Q: What does the RPA on the spins' coupling (on r²SCAN+U's orbitals) give for AgMn2AlTe4 in P-4m2?
A: The lead of parallel spins by the RPA is -275 meV per magnetic atom.